CuLiGe [P6̄m2, hexagonal] by r2SCAN, harmonic → high-to-low edge ratio of the lowest-lying vibrational band gap at the r2SCAN level (1 if no gap opens) 1.16, zero-point energy (r2SCAN) 36.7 meV per atom, r2SCAN phonon entropy Sph(298 K) 95.7 J/(mol K)
Pd₃Ti₂ [Cmcm, orthorhombic] by r2SCAN, harmonic → high-to-low edge ratio of the lowest-lying vibrational band gap at the r2SCAN level (1 if no gap opens) 1, zero-point energy (r2SCAN) 28.7 meV per atom, r2SCAN phonon entropy Sph(298 K) 177.0 J/(mol K)
In₃LaS₆ [P2₁/m, monoclinic] by r2SCAN+rVV10, harmonic → high-to-low edge ratio of the lowest-lying vibrational band gap at the r2SCAN level (1 if no gap opens) 1, zero-point energy (r2SCAN) 34.3 meV per atom, r2SCAN phonon entropy Sph(298 K) 325 J/(mol K)
ThLaH₄ [I4₁/amd, tetragonal] by r2SCAN, harmonic → high-to-low edge ratio of the lowest-lying vibrational band gap at the r2SCAN level (1 if no gap opens) 5.69, zero-point energy (r2SCAN) 123.1 meV per atom, r2SCAN phonon entropy Sph(298 K) 95.4 J/(mol K)
K3NaLa4O8 [Pmm2] by r2SCAN, harmonic → high-to-low edge ratio of the lowest-lying vibrational band gap at the r2SCAN level (1 if no gap opens) 1, zero-point energy (r2SCAN) 40.0 meV per atom, r2SCAN phonon entropy Sph(298 K) 470 J/(mol K)
IrReTi₂ [Fm3̄m, cubic] by r2SCAN, harmonic → high-to-low edge ratio of the lowest-lying vibrational band gap at the r2SCAN level (1 if no gap opens) 1.06, zero-point energy (r2SCAN) 38.8 meV per atom, r2SCAN phonon entropy Sph(298 K) 111.2 J/(mol K)
In₂RuLi [Fm3̄m, cubic] by r2SCAN+rVV10, harmonic → high-to-low edge ratio of the lowest-lying vibrational band gap at the r2SCAN level (1 if no gap opens) 1.97, zero-point energy (r2SCAN) 33.2 meV per atom, r2SCAN phonon entropy Sph(298 K) 136.0 J/(mol K)
Mo₂Ca₃O₇ [Cmc2₁, orthorhombic], element: O by harmonic phonons (r2SCAN, with PBEsol+U's Born charges) → high-to-low edge ratio of the lowest-lying vibrational band gap at the r2SCAN level (1 if no gap opens) 1.01, zero-point energy (r2SCAN) 60.3 meV per atom, r2SCAN phonon entropy Sph(298 K) 239 J/(mol K), molar heat capacity at constant volume at 298 K (harmonic, r²SCAN) 240 J/(mol K), oxygen phonon band centre ωav (r2SCAN) 396 cm⁻¹, mean force constant of O (r2SCAN) 169 N/m
ZnBeO2 [I-42d] by r2SCAN, harmonic → high-to-low edge ratio of the lowest-lying vibrational band gap at the r2SCAN level (1 if no gap opens) 1.14, zero-point energy (r2SCAN) 86.3 meV per atom, r2SCAN phonon entropy Sph(298 K) 56.4 J/(mol K)
MgSc₂Si₂ [P4/mbm, tetragonal] by r2SCAN, harmonic → high-to-low edge ratio of the lowest-lying vibrational band gap at the r2SCAN level (1 if no gap opens) 1.3, zero-point energy (r2SCAN) 44.7 meV per atom, r2SCAN phonon entropy Sph(298 K) 121.0 J/(mol K)
ZnBa [Pm3̄m, cubic] by r2SCAN, harmonic → high-to-low edge ratio of the lowest-lying vibrational band gap at the r2SCAN level (1 if no gap opens) 1, zero-point energy (r2SCAN) 12.8 meV per atom, r2SCAN phonon entropy Sph(298 K) 107.2 J/(mol K)
La17ScZn17GeSi18 [Pmm2], element: Sc by r2SCAN, harmonic → high-to-low edge ratio of the lowest-lying vibrational band gap at the r2SCAN level (1 if no gap opens) 1.47, zero-point energy (r2SCAN) 31.0 meV per atom, r2SCAN phonon entropy Sph(298 K) 1868 J/(mol K), scandium phonon band centre ωav (r2SCAN) 113 cm⁻¹, mean force constant of Sc (r2SCAN) 35 N/m, one-dimensional root-mean-square displacement of scandium at 0 K from r2SCAN 0.0589 Å
dolomite-type MgSnB₂O₆ by r2SCAN, harmonic → high-to-low edge ratio of the lowest-lying vibrational band gap at the r2SCAN level (1 if no gap opens) 1.33, zero-point energy (r2SCAN) 103.2 meV per atom, r2SCAN phonon entropy Sph(298 K) 127 J/(mol K)
ThB2O5 [C2/c] by r2SCAN, harmonic → high-to-low edge ratio of the lowest-lying vibrational band gap at the r2SCAN level (1 if no gap opens) 1.19, zero-point energy (r2SCAN) 100.4 meV per atom, r2SCAN phonon entropy Sph(298 K) 144.8 J/(mol K)
La₈Zn₇C₈Bi [Cm, monoclinic] by r2SCAN, harmonic → high-to-low edge ratio of the lowest-lying vibrational band gap at the r2SCAN level (1 if no gap opens) 1.12, zero-point energy (r2SCAN) 46.0 meV per atom, r2SCAN phonon entropy Sph(298 K) 806 J/(mol K)
Al₆Ga₆MgSm₄ [Im3̄m, cubic] by r2SCAN, harmonic → high-to-low edge ratio of the lowest-lying vibrational band gap at the r2SCAN level (1 if no gap opens) 1.41, zero-point energy (r2SCAN) 31.1 meV per atom, r2SCAN phonon entropy Sph(298 K) 571 J/(mol K)
Heusler AlVNi₂ by r2SCAN, harmonic → high-to-low edge ratio of the lowest-lying vibrational band gap at the r2SCAN level (1 if no gap opens) 1.11, zero-point energy (r2SCAN) 36.6 meV per atom, r2SCAN phonon entropy Sph(298 K) 124.4 J/(mol K)
antifluorite Mg₂Ge by r2SCAN, harmonic → high-to-low edge ratio of the lowest-lying vibrational band gap at the r2SCAN level (1 if no gap opens) 1, zero-point energy (r2SCAN) 36.5 meV per atom, r2SCAN phonon entropy Sph(298 K) 86.7 J/(mol K); vs observed: standard entropy = 20.67 cal/(mol K) (298 K)
WMo [Fd-3m] by r2SCAN, harmonic → high-to-low edge ratio of the lowest-lying vibrational band gap at the r2SCAN level (1 if no gap opens) 1, zero-point energy (r2SCAN) 33.9 meV per atom, r2SCAN phonon entropy Sph(298 K) 60.0 J/(mol K)
PdSO₄ [C2/c, monoclinic] by r2SCAN, harmonic → high-to-low edge ratio of the lowest-lying vibrational band gap at the r2SCAN level (1 if no gap opens) 1.24, zero-point energy (r2SCAN) 91.7 meV per atom, r2SCAN phonon entropy Sph(298 K) 106.2 J/(mol K)
AlCdSbTe [Pca2₁, orthorhombic] by r2SCAN, harmonic → high-to-low edge ratio of the lowest-lying vibrational band gap at the r2SCAN level (1 if no gap opens) 1.09, zero-point energy (r2SCAN) 27.4 meV per atom, r2SCAN phonon entropy Sph(298 K) 160.0 J/(mol K)
Fe₁₆MnTi₇Si₈ [Fm3̄m, cubic] by r2SCAN, harmonic → high-to-low edge ratio of the lowest-lying vibrational band gap at the r2SCAN level (1 if no gap opens) 1, zero-point energy (r2SCAN) 54.2 meV per atom, r2SCAN phonon entropy Sph(298 K) 621 J/(mol K)
Ba7Cd2Zn4Hf4O21 [I-4m2] by r2SCAN, harmonic → high-to-low edge ratio of the lowest-lying vibrational band gap at the r2SCAN level (1 if no gap opens) 1.03, zero-point energy (r2SCAN) 51.0 meV per atom, r2SCAN phonon entropy Sph(298 K) 1015 J/(mol K)
Pt₃Te₈ [R3̄, rhombohedral] by r2SCAN+rVV10, harmonic → high-to-low edge ratio of the lowest-lying vibrational band gap at the r2SCAN level (1 if no gap opens) 1, zero-point energy (r2SCAN) 19.5 meV per atom, r2SCAN phonon entropy Sph(298 K) 484 J/(mol K)